Simulation summary

RbSbS2 (P-1), Cl replacing S (Cl(S)) (site 1 of 4), 1 in 16 by HSE06 → computed widest gap near the Fermi level 1.321 eV, computed gap between filled and empty levels 1.321 eV, net spin moment of the cell 1 μB, largest spin moment on one atom 0.265 μB
cubic Sc2O3(110) with a cubic YPt3(110) overlayer by r2SCAN+rVV10 (remark: this method failed a lab check: work of separation) → work of separation 1.57 J/m²